## Cs<sub>2</sub>Se (cesium selenide) in No. 62
r²SCAN+rVV10 results
B/G ratio: 2.53
longitudinal acoustic velocity: 2.20 km/s
transverse sound velocity: 1.12 km/s
average sound speed v<sub>avg</sub>: 1.26 km/s
Debye temp.: 107 K
minimal lattice thermal conductivity (k<sub>min</sub>): 0.20 W m⁻¹ K⁻¹

## scandium titanium selenide ScTi<sub>4</sub>Se<sub>8</sub> in No. 5
DFT-r2SCAN results
B/G ratio: 1.48
longitudinal acoustic velocity: 4.53 km/s
transverse sound velocity: 2.70 km/s
average sound speed v<sub>avg</sub>: 2.99 km/s
Debye temp.: 317 K
minimal lattice thermal conductivity (k<sub>min</sub>): 0.70 W m⁻¹ K⁻¹

## FrTaB<sub>2</sub>O<sub>6</sub> in No. 31
DFT-r2SCAN results
B/G ratio: 3.10
longitudinal acoustic velocity: 5.08 km/s
transverse sound velocity: 2.42 km/s
average sound speed v<sub>avg</sub>: 2.72 km/s
Debye temp.: 330 K
minimal lattice thermal conductivity (k<sub>min</sub>): 0.92 W m⁻¹ K⁻¹

## SrCaN4 in C2
DFT-r2SCAN results
B/G ratio: 1.90
longitudinal acoustic velocity: 5.69 km/s
transverse sound velocity: 3.17 km/s
average sound speed v<sub>avg</sub>: 3.53 km/s
Debye temp.: 434 K
minimal lattice thermal conductivity (k<sub>min</sub>): 1.1 W m⁻¹ K⁻¹

## C<sub>6</sub>H<sub>8</sub>Cl<sub>4</sub>N<sub>4</sub>Pd in No. 14
r²SCAN+rVV10 results
B/G ratio: 2.48
longitudinal acoustic velocity: 4.02 km/s
transverse sound velocity: 2.06 km/s
average sound speed v<sub>avg</sub>: 2.31 km/s
Debye temp.: 301 K
minimal lattice thermal conductivity (k<sub>min</sub>): 0.87 W m⁻¹ K⁻¹

## C<sub>4</sub>H<sub>10</sub>N<sub>16</sub>O<sub>8</sub> in No. 2
r²SCAN+rVV10 results
B/G ratio: 2.62
longitudinal acoustic velocity: 4.21 km/s
transverse sound velocity: 2.11 km/s
average sound speed v<sub>avg</sub>: 2.37 km/s
Debye temp.: 337 K
minimal lattice thermal conductivity (k<sub>min</sub>): 1.1 W m⁻¹ K⁻¹

## AgInS2 in R-3m
DFT-r2SCAN results
B/G ratio: 3.66
longitudinal acoustic velocity: 4.18 km/s
transverse sound velocity: 1.87 km/s
average sound speed v<sub>avg</sub>: 2.11 km/s
Debye temp.: 232 K
minimal lattice thermal conductivity (k<sub>min</sub>): 0.60 W m⁻¹ K⁻¹
experiment: AgInS2 (chalcopyrite, I-42d): Debye temperature = 201 K

## barium rhodium arsenide Ba<sub>2</sub>RhAs in No. 11
r²SCAN+rVV10 results
B/G ratio: 4.08
longitudinal acoustic velocity: 2.99 km/s
transverse sound velocity: 1.28 km/s
average sound speed v<sub>avg</sub>: 1.45 km/s
Debye temp.: 140 K
minimal lattice thermal conductivity (k<sub>min</sub>): 0.32 W m⁻¹ K⁻¹

## C<sub>4</sub>H<sub>7</sub>NO<sub>2</sub>S in No. 19
r²SCAN+rVV10 results
B/G ratio: 2.07
longitudinal acoustic velocity: 4.42 km/s
transverse sound velocity: 2.39 km/s
average sound speed v<sub>avg</sub>: 2.67 km/s
Debye temp.: 384 K
minimal lattice thermal conductivity (k<sub>min</sub>): 1.2 W m⁻¹ K⁻¹

## intermetallic Ca<sub>2</sub>Mg<sub>12</sub>Al<sub>7</sub> in No. 147
DFT-r2SCAN results
remark: metallic, and in good metals electrons carry most of the heat
B/G ratio: 1.69
longitudinal acoustic velocity: 6.33 km/s
transverse sound velocity: 3.64 km/s
average sound speed v<sub>avg</sub>: 4.04 km/s
Debye temp.: 432 K
minimal lattice thermal conductivity (k<sub>min</sub>): 0.98 W m⁻¹ K⁻¹

## lithium calcium arsenide LiCaAs in No. 62
DFT-r2SCAN results
B/G ratio: 1.25
longitudinal acoustic velocity: 5.35 km/s
transverse sound velocity: 3.33 km/s
average sound speed v<sub>avg</sub>: 3.67 km/s
Debye temp.: 399 K
minimal lattice thermal conductivity (k<sub>min</sub>): 0.89 W m⁻¹ K⁻¹

## intermetallic Y<sub>3</sub>MgRu<sub>2</sub> in No. 123
DFT-r2SCAN results
remark: metallic, and in good metals electrons carry most of the heat
B/G ratio: 1.99
longitudinal acoustic velocity: 4.34 km/s
transverse sound velocity: 2.38 km/s
average sound speed v<sub>avg</sub>: 2.66 km/s
Debye temp.: 280 K
minimal lattice thermal conductivity (k<sub>min</sub>): 0.63 W m⁻¹ K⁻¹

## SrCa<sub>2</sub>SbO<sub>6</sub> in No. 1
DFT-r2SCAN results
B/G ratio: 2.24
longitudinal acoustic velocity: 6.11 km/s
transverse sound velocity: 3.23 km/s
average sound speed v<sub>avg</sub>: 3.61 km/s
Debye temp.: 439 K
minimal lattice thermal conductivity (k<sub>min</sub>): 1.2 W m⁻¹ K⁻¹

## zinc indium tin sulfide ZnInSnS<sub>4</sub> in No. 74
DFT-r2SCAN results
remark: metallic, and in good metals electrons carry most of the heat
B/G ratio: 2.70
longitudinal acoustic velocity: 4.83 km/s
transverse sound velocity: 2.41 km/s
average sound speed v<sub>avg</sub>: 2.70 km/s
Debye temp.: 287 K
minimal lattice thermal conductivity (k<sub>min</sub>): 0.68 W m⁻¹ K⁻¹

## Zr<sub>2</sub>O(AsO<sub>4</sub>)<sub>2</sub> in No. 12
DFT-r2SCAN results
B/G ratio: 1.86
longitudinal acoustic velocity: 5.54 km/s
transverse sound velocity: 3.10 km/s
average sound speed v<sub>avg</sub>: 3.45 km/s
Debye temp.: 423 K
minimal lattice thermal conductivity (k<sub>min</sub>): 1.1 W m⁻¹ K⁻¹

## double perovskite Nd<sub>2</sub>CoMnO<sub>6</sub>
r²SCAN+U results
B/G ratio: 2.23
longitudinal acoustic velocity: 6.25 km/s
transverse sound velocity: 3.31 km/s
average sound speed v<sub>avg</sub>: 3.70 km/s
Debye temp.: 487 K
minimal lattice thermal conductivity (k<sub>min</sub>): 1.4 W m⁻¹ K⁻¹

## rubidium cadmium gold sulfide RbCdAuS<sub>2</sub> in No. 54
r²SCAN+rVV10 results
B/G ratio: 2.86
longitudinal acoustic velocity: 2.53 km/s
transverse sound velocity: 1.24 km/s
average sound speed v<sub>avg</sub>: 1.39 km/s
Debye temp.: 139 K
minimal lattice thermal conductivity (k<sub>min</sub>): 0.31 W m⁻¹ K⁻¹

## calcium titanium platinum phosphide Ca<sub>2</sub>TiPt<sub>7</sub>P<sub>3</sub> in No. 119
DFT-r2SCAN results
remark: metallic, and in good metals electrons carry most of the heat
B/G ratio: 2.99
longitudinal acoustic velocity: 4.46 km/s
transverse sound velocity: 2.14 km/s
average sound speed v<sub>avg</sub>: 2.41 km/s
Debye temp.: 280 K
minimal lattice thermal conductivity (k<sub>min</sub>): 0.74 W m⁻¹ K⁻¹

## zirconium titanium zinc nitride ZrTiZnN in No. 63
DFT-r2SCAN results
remark: metallic, and in good metals electrons carry most of the heat
B/G ratio: 1.52
longitudinal acoustic velocity: 6.84 km/s
transverse sound velocity: 4.05 km/s
average sound speed v<sub>avg</sub>: 4.48 km/s
Debye temp.: 554 K
minimal lattice thermal conductivity (k<sub>min</sub>): 1.4 W m⁻¹ K⁻¹

## strontium copper fluoride SrCuF<sub>4</sub> in No. 88
DFT-r2SCAN results
B/G ratio: 2.65
longitudinal acoustic velocity: 4.77 km/s
transverse sound velocity: 2.39 km/s
average sound speed v<sub>avg</sub>: 2.68 km/s
Debye temp.: 328 K
minimal lattice thermal conductivity (k<sub>min</sub>): 0.90 W m⁻¹ K⁻¹

## K<sub>2</sub>(HF)<sub>4</sub>(HF<sub>2</sub>)F in No. 14
DFT-r2SCAN results
B/G ratio: 2.21
longitudinal acoustic velocity: 3.89 km/s
transverse sound velocity: 2.06 km/s
average sound speed v<sub>avg</sub>: 2.31 km/s
Debye temp.: 301 K
minimal lattice thermal conductivity (k<sub>min</sub>): 0.86 W m⁻¹ K⁻¹

## copper arsenide Cu<sub>4</sub>As in No. 87
DFT-r2SCAN results
remark: metallic, and in good metals electrons carry most of the heat
B/G ratio: 3.78
longitudinal acoustic velocity: 4.61 km/s
transverse sound velocity: 2.04 km/s
average sound speed v<sub>avg</sub>: 2.30 km/s
Debye temp.: 295 K
minimal lattice thermal conductivity (k<sub>min</sub>): 0.90 W m⁻¹ K⁻¹

## CdO in P3m1
DFT-r2SCAN results
B/G ratio: 6.57
longitudinal acoustic velocity: 4.44 km/s
transverse sound velocity: 1.58 km/s
average sound speed v<sub>avg</sub>: 1.79 km/s
Debye temp.: 211 K
minimal lattice thermal conductivity (k<sub>min</sub>): 0.66 W m⁻¹ K⁻¹
experiment: CdO (NaCl structure, Fm-3m): Debye temperature = 255 K (diffraction, neutral-atom scattering factors, X-ray Debye-Waller factors)

## SrCaSe2 in R-3m
r²SCAN+rVV10 results
B/G ratio: 1.49
longitudinal acoustic velocity: 4.73 km/s
transverse sound velocity: 2.81 km/s
average sound speed v<sub>avg</sub>: 3.12 km/s
Debye temp.: 305 K
minimal lattice thermal conductivity (k<sub>min</sub>): 0.62 W m⁻¹ K⁻¹